Calculated properties

## NiTa2H12 (P-1)
r2SCAN+rVV10 results
unit cell volume (Z = 1): 92.10 Å³

## MoRuN2 (P3m1)
DFT-r2SCAN results
unit cell volume: 81.41 Å³
number of atoms in the cell: 8

## Pb2ZnSeTe2 (I4mm)
DFT-r2SCAN results
unit cell volume: 356.1 Å³
number of formula units Z: 2

## TlCdRhF6 (P312)
DFT-PBEsol results
unit cell volume (9 atoms): 160.8 Å³

## Mg2Pt3O8 (P6_3mc)
DFT-HSE06 results
unit cell volume: 294.1 Å³
number of formula units Z: 2

## AgAlO2 (P4/mmm)
PBE+D3(BJ) results
unit cell volume: 48.74 Å³
number of atoms in the cell: 4

## KGaOTe (Pmm2)
DFT-PBEsol results
unit cell volume (Z = 1): 101.1 Å³

## CsRbLi2Cd2Te4 (C222)
DFT-r2SCAN results
unit cell volume: 672.8 Å³
number of atoms in the cell: 20
volume per atom: 33.64 Å³

## Sb2SeTe2 (R3m)
PBE+D3(BJ) results
unit cell volume (hexagonal axes): 440.6 Å³
number of atoms in the cell: 15
volume per atom: 29.37 Å³

## KScBrCl2 (Cmcm)
r2SCAN+rVV10 results
unit cell volume (20 atoms): 540.0 Å³
volume per atom: 27.00 Å³

## Zr2CSe (R-3m)
PET-MAD-S 1.6 (machine-learned potential) results
unit cell volume (hexagonal axes): 198.6 Å³
number of formula units Z: 3
volume per atom: 16.55 Å³

## Th2Si3 (Imm2)
DFT-r2SCAN results
unit cell volume (10 atoms): 234.6 Å³
volume per atom: 23.46 Å³

## Nb2C (Pnnm)
rev-vdW-DF2 results
unit cell volume (Z = 2): 83.39 Å³
volume per atom: 13.90 Å³

## Ca8RhSn2 (C2/m)
DFT-r2SCAN results
unit cell volume (22 atoms): 675.8 Å³
volume per atom: 30.72 Å³

## chalcopyrite ZnSnAs2 (I-42d)
DFT-PBEsol results
unit cell volume: 401.3 Å³
number of atoms in the cell: 16

## LaScOS2 (P4/nmm)
DFT-r2SCAN results
unit cell volume: 203.6 Å³
number of formula units Z: 2
volume per atom: 20.36 Å³

## HfScAg8 (P4/m)
DFT-r2SCAN results
unit cell volume: 176.8 Å³
number of atoms in the cell: 10

## Sc2InYN4 (C2/m)
DFT-PBEsol results
unit cell volume: 196.5 Å³
number of atoms in the cell: 16

## Pb2BiTaO6 (P4/mmm)
SevenNet-0 (machine-learned potential) results
unit cell volume (Z = 1): 156.9 Å³
volume per atom: 15.69 Å³

## SrCuTeO6 (P-31c)
DFT-PBEsol results
unit cell volume (Z = 2): 243.4 Å³

## YCrO3 (Pnma)
DFT-PBEsol results
remark: not the ground state
unit cell volume (20 atoms): 215.1 Å³

## NaGdCl4 (P-1)
r2SCAN+rVV10 results
unit cell volume (12 atoms): 297.6 Å³
volume per atom: 24.80 Å³

## CsKNa2Se2 (P4mm)
optB88-vdW results
unit cell volume (6 atoms): 186.7 Å³
volume per atom: 31.12 Å³

## In3AlN3As (Pm)
DFT-HSE06 results
unit cell volume: 141.6 Å³
number of atoms in the cell: 8
volume per atom: 17.70 Å³